Calculated properties

GaSi3C3N (R3m) by r²SCAN => cell volume V (hexagonal axes) 253.2 Å³, number of formula units Z 3, volume per atom 10.55 Å³
half-Heusler LiCdP (F-43m) by GGA-PBEsol => cell volume V 219.7 Å³, number of formula units Z 4
HfSiO4 (I41/amd) by r²SCAN+rVV10 => cell volume V (Z = 4) 257.0 Å³
tetragonal MgSnS2 (P4mm) by DFT-LDA => cell volume V (4 atoms) 91.16 Å³
hexagonal SnSiO4 (P-6m2) by GGA-PBE => cell volume V 273.7 Å³, number of formula units Z 2, volume per atom 22.81 Å³
hexagonal La2Ta3Nb3O18 (P-6) by r²SCAN => cell volume V 456.0 Å³, number of formula units Z 1
rhombohedral BaSrSeS (R3m) by r²SCAN+rVV10 => cell volume V (hexagonal axes) 377.8 Å³, number of formula units Z 3, volume per atom 31.48 Å³
monoclinic In6Al2N7Sb (Cm) by PET-OMat-S (machine-learned potential) => cell volume V 525.9 Å³, number of atoms in the cell 32
monoclinic LaGaTeSe (Pm) by PET-MAD-S 1.6 (machine-learned potential) => cell volume V 336.2 Å³, number of atoms in the cell 12
ThSbSe (P4/nmm) by r²SCAN => cell volume V (Z = 2) 161.5 Å³
orthorhombic GaAsO4 (Cmcm) by HSE => cell volume V (Z = 4) 270.5 Å³
orthorhombic MnAlSi (Fdd2) by r²SCAN => cell volume V 296.6 Å³, number of formula units Z 8, volume per atom 12.36 Å³
orthorhombic Ca3Y3Ni4 (Amm2) by r²SCAN => cell volume V (Z = 2) 457.4 Å³
NbRuIrCo (Pmmm) by HSEsol => cell volume V 53.08 Å³, number of atoms in the cell 4
triclinic CaSbO4 (P-1) by HSE => cell volume V (12 atoms) 170.2 Å³
tetragonal PbGeO4 (I41/a) by r²SCAN+rVV10 => cell volume V 268.1 Å³, number of formula units Z 4, volume per atom 11.17 Å³